Simulation summary

Crystal	Space group	Functional	Remark	Result
AgAs2O6	C2/c	r²SCAN	elastically unstable	stiffness matrix element C46 -8.3 GPa
La4Ni3Pb4	R3	r²SCAN	-	stiffness matrix element C11 82.9 GPa; stiffness matrix element C12 40.0 GPa; stiffness matrix element C13 36.7 GPa; stiffness matrix element C33 84.4 GPa; stiffness matrix element C44 13.7 GPa; stiffness matrix element C14 -1.8 GPa
Zn3In2O6	P21/m	r²SCAN	-	stiffness matrix element C44 47.9 GPa; stiffness matrix element C55 47.8 GPa; stiffness matrix element C66 43.8 GPa; stiffness matrix element C15 5.8 GPa; stiffness matrix element C25 -5.2 GPa; stiffness matrix element C35 -0.6 GPa
Rh5InGa4	P4/mmm	r²SCAN	-	stiffness matrix element C11 325 GPa; stiffness matrix element C12 120 GPa; stiffness matrix element C13 152 GPa; stiffness matrix element C33 283 GPa; stiffness matrix element C44 80.4 GPa; stiffness matrix element C66 79.5 GPa
ScPtIn5	P4/mmm	r²SCAN	-	stiffness matrix element C11 130 GPa; stiffness matrix element C12 43.9 GPa; stiffness matrix element C13 61.2 GPa; stiffness matrix element C33 118 GPa; stiffness matrix element C44 15.3 GPa; stiffness matrix element C66 24.7 GPa
Sr3ZrV2O9	C2	r2SCAN+U	-	stiffness matrix element C46 7.8 GPa
Mn3S4	P-1	r²SCAN	-	stiffness matrix element C44 37.2 GPa; stiffness matrix element C55 26.2 GPa; stiffness matrix element C66 35.9 GPa; stiffness matrix element C14 -4.6 GPa; stiffness matrix element C15 10.7 GPa; stiffness matrix element C16 -13.8 GPa
Cu2ZnSnSe2S2	Fmm2	r²SCAN	-	stiffness matrix element C44 38.5 GPa; stiffness matrix element C55 40.1 GPa; stiffness matrix element C66 16.6 GPa
Sr3NiFe2O9	P-3m1	r2SCAN+U	-	stiffness matrix element C11 280 GPa; stiffness matrix element C12 88.3 GPa; stiffness matrix element C13 80.6 GPa; stiffness matrix element C33 282 GPa; stiffness matrix element C44 90.7 GPa; stiffness matrix element C14 8.3 GPa
LaCu2Ga2	I4/mmm	r²SCAN	-	stiffness matrix element C11 153 GPa; stiffness matrix element C12 35.2 GPa; stiffness matrix element C13 79.8 GPa; stiffness matrix element C33 120 GPa; stiffness matrix element C44 58.1 GPa; stiffness matrix element C66 21.3 GPa
AgIrTeO6	P-31c	r²SCAN	-	stiffness matrix element C11 241 GPa; stiffness matrix element C12 133 GPa; stiffness matrix element C13 42.2 GPa; stiffness matrix element C33 68.6 GPa; stiffness matrix element C44 13.1 GPa; stiffness matrix element C15 -2.4 GPa
Li2Sr3	P42/mnm	r²SCAN	-	stiffness matrix element C11 19.6 GPa; stiffness matrix element C12 10.5 GPa; stiffness matrix element C13 7.7 GPa; stiffness matrix element C33 22.8 GPa; stiffness matrix element C44 8.5 GPa; stiffness matrix element C66 9.9 GPa
Y2CdS4 thiospinel	-	r2SCAN+rVV10	-	stiffness matrix element C11 90.8 GPa; stiffness matrix element C12 59.6 GPa; stiffness matrix element C44 30.5 GPa
jarandolite (CaB3O4(OH)3)	-	r²SCAN	-	stiffness matrix element C11 139 GPa; stiffness matrix element C12 41.5 GPa; stiffness matrix element C13 60.9 GPa; stiffness matrix element C22 157 GPa; stiffness matrix element C23 49.6 GPa; stiffness matrix element C33 80.5 GPa
Y6Sb3AsS2	C2/m	r2SCAN+rVV10	-	stiffness matrix element C46 19.8 GPa
SeS2	C2	r2SCAN+rVV10	-	stiffness matrix element C11 26.9 GPa; stiffness matrix element C12 3.4 GPa; stiffness matrix element C13 25.3 GPa; stiffness matrix element C22 18.2 GPa; stiffness matrix element C23 9.9 GPa; stiffness matrix element C33 63.3 GPa
Sr3Zn2Sn4	C2/m	r²SCAN	-	stiffness matrix element C11 61.6 GPa; stiffness matrix element C12 28.3 GPa; stiffness matrix element C13 21.4 GPa; stiffness matrix element C22 100 GPa; stiffness matrix element C23 23.3 GPa; stiffness matrix element C33 83.7 GPa
Hg2Sb2O7	Fd-3m	r²SCAN	-	stiffness matrix element C11 277 GPa; stiffness matrix element C12 128 GPa; stiffness matrix element C44 85.9 GPa
ordered In0.125Ga0.875N	Cm	r²SCAN	-	stiffness matrix element C11 370 GPa; stiffness matrix element C12 96.5 GPa; stiffness matrix element C13 97.6 GPa; stiffness matrix element C22 333 GPa; stiffness matrix element C23 128 GPa; stiffness matrix element C33 335 GPa
AgBi(CO3)2	C2/c	r²SCAN	elastically unstable	stiffness matrix element C44 -3.0 GPa; stiffness matrix element C55 32.1 GPa; stiffness matrix element C66 29.4 GPa; stiffness matrix element C15 14.2 GPa; stiffness matrix element C25 8.2 GPa; stiffness matrix element C35 29.8 GPa
SrPt5Si2	Immm	r²SCAN	-	stiffness matrix element C11 229 GPa; stiffness matrix element C12 119 GPa; stiffness matrix element C13 119 GPa; stiffness matrix element C22 349 GPa; stiffness matrix element C23 115 GPa; stiffness matrix element C33 207 GPa
AgAuTe2Se2	P2/c	r2SCAN+rVV10	-	stiffness matrix element C11 64.0 GPa; stiffness matrix element C12 29.5 GPa; stiffness matrix element C13 34.5 GPa; stiffness matrix element C22 46.0 GPa; stiffness matrix element C23 27.3 GPa; stiffness matrix element C33 87.0 GPa
Zr2AuAl3	R-3m	r²SCAN	-	stiffness matrix element C11 251 GPa; stiffness matrix element C12 65.1 GPa; stiffness matrix element C13 77.7 GPa; stiffness matrix element C33 265 GPa; stiffness matrix element C44 87.6 GPa; stiffness matrix element C14 -4.5 GPa
Sr7Pd2Ag2	Imm2	r²SCAN	-	stiffness matrix element C44 7.5 GPa; stiffness matrix element C55 15.7 GPa; stiffness matrix element C66 17.2 GPa
ScAs3S6	P21/m	r2SCAN+rVV10	-	stiffness matrix element C46 9.4 GPa
C26H6F10N2	P-1	r2SCAN+rVV10	-	stiffness matrix element C24 1.8 GPa; stiffness matrix element C25 -1.7 GPa; stiffness matrix element C26 0.8 GPa; stiffness matrix element C34 19.8 GPa; stiffness matrix element C35 11.6 GPa; stiffness matrix element C36 -0.8 GPa
MoNiP8	P-31c	r²SCAN	-	stiffness matrix element C11 294 GPa; stiffness matrix element C12 67.1 GPa; stiffness matrix element C13 71.9 GPa; stiffness matrix element C33 299 GPa; stiffness matrix element C44 125 GPa; stiffness matrix element C15 34.4 GPa
Pd2AuAl2	P4/mbm	r²SCAN	elastically unstable	stiffness matrix element C11 122 GPa; stiffness matrix element C12 253 GPa; stiffness matrix element C13 110 GPa; stiffness matrix element C33 229 GPa; stiffness matrix element C44 47.2 GPa; stiffness matrix element C66 45.5 GPa
La3MgC	C2/m	r²SCAN	-	stiffness matrix element C44 26.4 GPa; stiffness matrix element C55 18.9 GPa; stiffness matrix element C66 17.4 GPa; stiffness matrix element C15 -4.9 GPa; stiffness matrix element C25 -6.0 GPa; stiffness matrix element C35 7.4 GPa
ScAl2Ge2	P-3m1	r²SCAN	-	stiffness matrix element C11 125 GPa; stiffness matrix element C12 65.9 GPa; stiffness matrix element C13 54.4 GPa; stiffness matrix element C33 132 GPa; stiffness matrix element C44 55.2 GPa; stiffness matrix element C14 13.4 GPa
K2Sr3Br8	C2/m	r2SCAN+rVV10	-	stiffness matrix element C46 0.8 GPa
WMnIr6	P4/mmm	r²SCAN	-	stiffness matrix element C11 642 GPa; stiffness matrix element C12 114 GPa; stiffness matrix element C13 227 GPa; stiffness matrix element C33 549 GPa; stiffness matrix element C44 262 GPa; stiffness matrix element C66 145 GPa